We ran DFT-r2SCAN on MgGd (space group P4/mmm, tetragonal) and found that its L* (CIELAB colour) is 73, its b* (CIELAB color) is -4 and its C*_ab is 5. We ran DFT-r2SCAN on Ag2ScY (space group Fm-3m, cubic) and found that its L* (CIELAB colour) is 73, its redness (a*) is 0.00, its b* (CIELAB color) is 24 and its C*_ab is 24. When NiPdCuSn (space group F-43m) is calculated with DFT-r2SCAN, the L* (CIELAB colour) is 76, the redness (a*) is -4, the b* (CIELAB color) is 12 and the C*_ab is 12. We ran DFT-r2SCAN on W3Nb2 (space group I4/mmm, tetragonal) and found that its L* (CIELAB colour) is 80, its redness (a*) is 1, its b* (CIELAB color) is 2 and its C*_ab is 3. When IrLaSiP (space group P4/nmm, tetragonal) is calculated with DFT-r2SCAN, the L* (CIELAB colour) is 70, the redness (a*) is -2, the b* (CIELAB color) is -3 and the C*_ab is 4. When MgRh5Zn4 (space group P4/mmm) is calculated with DFT-r2SCAN, the L* (CIELAB colour) is 74, the redness (a*) is -1, the b* (CIELAB color) is -4 and the C*_ab is 4. We ran DFT-r2SCAN on GaZnSr2 (space group P2_1/m, monoclinic) and found that its L* (CIELAB colour) is 75, its redness (a*) is 3, its b* (CIELAB color) is 2 and its C*_ab is 4. When Ba4SI4 (space group C2/m, monoclinic) is calculated with r2SCAN+rVV10, the L* (CIELAB colour) is 25, the redness (a*) is 6, the b* (CIELAB color) is -9 and the C*_ab is 11. We ran r2SCAN+rVV10 on BiZnAu (space group R-3m, rhombohedral) and found that its L* (CIELAB colour) is 89, its redness (a*) is -1, its b* (CIELAB color) is -1 and its C*_ab is 1. When Ir6MoTi (space group P-6m2, hexagonal) is calculated with DFT-r2SCAN, the L* (CIELAB colour) is 83, the redness (a*) is -1, the b* (CIELAB color) is -2 and the C*_ab is 2. When MoMnIrGe (space group F-43m) is calculated with DFT-r2SCAN, the L* (CIELAB colour) is 79, the redness (a*) is -4, the b* (CIELAB color) is 2 and the C*_ab is 4. When CuMoHf (space group P4/nmm, tetragonal) is calculated with DFT-r2SCAN, the L* (CIELAB colour) is 80, the redness (a*) is -2, the b* (CIELAB color) is 0.00 and the C*_ab is 2. When Au2BaSb2 (space group P4/nmm, tetragonal) is calculated with r2SCAN+rVV10, the L* (CIELAB colour) is 75, the redness (a*) is 0.00, the b* (CIELAB color) is 1 and the C*_ab is 1. When Ag2SrAs2 (space group I4/mmm, tetragonal) is calculated with DFT-r2SCAN, the L* (CIELAB colour) is 70, the redness (a*) is 1, the b* (CIELAB color) is -2 and the C*_ab is 2. When AuPtSr4 (space group P4/mmm, tetragonal) is calculated with DFT-r2SCAN, the L* (CIELAB colour) is 90, the redness (a*) is -15, the b* (CIELAB color) is 19 and the C*_ab is 24. When IrCrTi2 (space group P4/mmm, tetragonal) is calculated with DFT-r2SCAN, the L* (CIELAB colour) is 80, the redness (a*) is 3, the b* (CIELAB color) is 0.00 and the C*_ab is 3.